Calculated properties

When EuTe (phase not stated) is measured, the zone-centre LO phonon is 145 cm⁻¹ (1.8 K, resonant Raman scattering). rocksalt europium(II) telluride was studied in optB88-vdW (remark: the same as its TO mode, since it is a metal in this method), where its LO phonon at Γ equals 115 cm⁻¹.

β-potassium chromate(VI) was studied in revPBE (remark: it relaxed far from the starting structure; the highest of several in any direction), where its LO phonon at Γ equals 928 cm⁻¹.